{"compound": "rhombohedral Rh3Ca2Sb", "space_group": "R-3m", "method": "r2SCAN", "resistivity times mean free path along worst axis [×10⁻¹⁶ Ω m²]": 19.6}
{"compound": "tetragonal CuIrCaSi2", "space_group": "I-4m2", "method": "r2SCAN", "resistivity times mean free path along worst axis [×10⁻¹⁶ Ω m²]": 14.6}
{"compound": "hexagonal Cr3GeC2", "space_group": "P6_3/mmc", "method": "r2SCAN", "resistivity times mean free path along worst axis [×10⁻¹⁶ Ω m²]": 20.3, "spin polarisation of current [%]": -11}
{"compound": "tetragonal InAu2MgSr", "space_group": "I-4m2", "method": "r2SCAN", "resistivity times mean free path along worst axis [×10⁻¹⁶ Ω m²]": 17.4}
{"compound": "BaNiSi3", "space_group": "I4mm", "method": "r2SCAN", "resistivity times mean free path along worst axis [×10⁻¹⁶ Ω m²]": 26.2}
{"compound": "Hf2RuAu6", "space_group": "C2/m", "method": "r2SCAN", "resistivity times mean free path along worst axis [×10⁻¹⁶ Ω m²]": 23.4}
{"compound": "monoclinic RuMnAs6", "space_group": "C2/m", "method": "r2SCAN", "resistivity times mean free path along worst axis [×10⁻¹⁶ Ω m²]": 193, "spin polarisation of current [%]": -61}
{"compound": "tetragonal Au2AgCuPd4", "space_group": "P4/mmm", "method": "r2SCAN", "resistivity times mean free path along worst axis [×10⁻¹⁶ Ω m²]": 11.9}
{"compound": "rhombohedral Ni3Mn", "space_group": "R-3m", "method": "r2SCAN", "resistivity times mean free path along worst axis [×10⁻¹⁶ Ω m²]": 13.4, "spin polarisation of current [%]": 56}
{"compound": "hexagonal SnAgEr", "space_group": "P6_3mc", "method": "r2SCAN", "resistivity times mean free path along worst axis [×10⁻¹⁶ Ω m²]": 129}
{"compound": "tetragonal Ni6GeSe2", "space_group": "I4mm", "method": "r2SCAN", "resistivity times mean free path along worst axis [×10⁻¹⁶ Ω m²]": 124, "spin polarisation of current [%]": 7}
{"compound": "tetragonal Al4InAg3Sr2", "space_group": "P-4m2", "method": "r2SCAN", "resistivity times mean free path along worst axis [×10⁻¹⁶ Ω m²]": 23.5}
{"compound": "hexagonal AlAuNiZr", "space_group": "P6_3mc", "method": "r2SCAN", "resistivity times mean free path along worst axis [×10⁻¹⁶ Ω m²]": 30.5, "spin polarisation of current [%]": 26}
{"compound": "orthorhombic Ga2Ag4Mg", "space_group": "Fddd", "method": "r2SCAN", "resistivity times mean free path along worst axis [×10⁻¹⁶ Ω m²]": 21.3}
{"compound": "monoclinic Zr4SrTe8", "space_group": "C2/m", "method": "r²SCAN+rVV10", "resistivity times mean free path along worst axis [×10⁻¹⁶ Ω m²]": 838}
{"compound": "orthorhombic TaSc3N4", "space_group": "Cmmm", "method": "r2SCAN", "resistivity times mean free path along worst axis [×10⁻¹⁶ Ω m²]": 14.2}